Simulation summary

According to MACE-MPA-0 (machine-learned potential), S(O) (site 2 of 5) in monoclinic tantalum titanium oxide TaTi5O12 (C2/m, no. 12) (sublattice concentration 1/24) has a substitution energy of 4.75 eV.